| crystal | symmetry | case | functional | relative coherence contribution to the lattice thermal conductivity at 300 K (BTE, r2SCAN, one element's mass changed) [%] | four-phonon scattering fraction for heat-carrying modes at 300 K from the Boltzmann transport equation with r2SCAN and an altered atomic mass for one element [%] | Λ50 at 300 K (phonon BTE, r2SCAN, mass of one element changed) [nm] | lattice thermal conductivity along the a axis at 300 K from the Boltzmann transport equation in r2SCAN with the atomic mass of one element changed [W/m-K] | κl,b (300 K, BTE, r2SCAN, mass substitution on one element) [W/m-K] | lattice thermal conductivity along the c axis at 300 K (BTE, r2SCAN, one element's mass modified) [W/m-K] |
|---|---|---|---|---|---|---|---|---|---|
| SrY₂O₄ | Pnma | temperature: 300, mass of: Sr, mass: 22.0 | Boltzmann equation in r²SCAN, with Sr's mass set to 22 | 9.53 | 9.8 | 18.6 | 3.15 | 8.81 | 3.10 |